Simulation summary

tetragonal BiLaOS2 by HSE06 + SOC => Seebeck coefficient S of the undoped material at 600 K -141 μV/K, Seebeck coefficient S of the undoped material at 900 K -110 μV/K
AgLaBaSeS2 (Cmcm, orthorhombic), n-type carriers by r²SCAN + SOC => peak relaxation-time-normalized power factor at room temperature 4.8 ×10¹⁰ W/(m K² s), peak relaxation-time-normalized power factor at 600 K 13 ×10¹⁰ W/(m K² s), peak relaxation-time-normalized power factor at 900 K 21 ×10¹⁰ W/(m K² s)
MoO3 (P6_3/m, hexagonal) by r²SCAN+U+rVV10 => ΔEf -1.82 eV per atom; vs measured: MoO3 (Pnma): formation enthalpy = -180 kcal/mol, or -1.95 eV/atom
ZnCoFeTa (F-43m, cubic) by DFT-r2SCAN => Ta 5d electron count per atom (filled states) 4.4, EF-referenced center of mass of the occupied Ta 5d partial DOS -2.52 eV, Fe 3d electron count per atom (filled states) 6.9, EF-referenced center of mass of the occupied Fe 3d partial DOS -1.87 eV, Co 3d electron count per atom (filled states) 7.8, EF-referenced center of mass of the occupied Co 3d partial DOS -2.20 eV
PtRu2Ta (C2/m, monoclinic) by WC => electronic density of states near the Fermi level (within about 0.4 eV) 0.741 states/eV per atom
Ta6MgC3S6 (C2/m, monoclinic) by DFT-r2SCAN => ε″ (interband, 3 eV) 10, ε″ (interband, 5 eV) 11
α-quartz SiO2, C-Ga pair (C_{Si}–Ga_{Si}) by DFT-r2SCAN => Eb (C_{Si}[0] + Ga_{Si}[0] -> (C_{Si}–Ga_{Si})[0], > 0 is attractive) 1.04 eV, Eb (C_{Si}[0] + Ga_{Si}[−1] -> (C_{Si}–Ga_{Si})[−1], > 0 is attractive) 0.50 eV
FeCuCaGe2 (I-4m2, tetragonal) by PET-OMat-S (machine-learned potential) (remark: not the ground state) => lowest optical-branch frequency at the BZ center (negative for an imaginary mode) 95.21 cm⁻¹
In3CuAs2Se2 (P-4m2, tetragonal), (001) surface plane, top layer a half-occupied layer of Cu, then Se by r²SCAN+rVV10 => scalar surface stress ½ Tr f (positive if tensile) 0.1 N/m
Fe6SrGe6 (P6/mmm, hexagonal) by DFT-r2SCAN => net spin moment 0.00 Bohr magnetons per atom
Al6Au12Ag (R-3, rhombohedral) by DFT-r2SCAN => mean Bader charge on silver atoms 0.28 e, mean Bader charge on gold atoms -0.96 e, mean Bader charge on aluminum atoms 1.87 e
KMnO4 (Pnma), holes by r²SCAN + SOC (remark: The holes are so heavy that they may hop rather than move in bands, which the calculation assumes) => peak relaxation-time-normalized power factor at room temperature 10 ×10¹⁰ W/(m K² s), peak relaxation-time-normalized power factor at 600 K 13 ×10¹⁰ W/(m K² s), peak relaxation-time-normalized power factor at 900 K 13 ×10¹⁰ W/(m K² s)
Ag17Ca2 (R-3m, rhombohedral) by DFT-r2SCAN => Ca 3d PDOS at EF (states/eV/Ca atom) 0.29, Ag 4d PDOS at EF (states/eV/Ag atom) 0.034
HfMg4N4 (Cmcm, orthorhombic) by DFT-HSE06 => theoretical energy gap 2.87 eV
Mn2BaSb2 (I4/mmm, tetragonal) by DFT-HSE06 => high-frequency dielectric constant 11.5, refractive index n 3.40, birefringence Δn 0.110, reflectance R (hν < Eg) 0.297, αe 25.6 Å³ per formula unit
Bi3GaO6 (Cmc21), (130) surface, ending in O over Bi2O, from the bulk band edges by DFT-r2SCAN => surface electron affinity (EA) 2.56 eV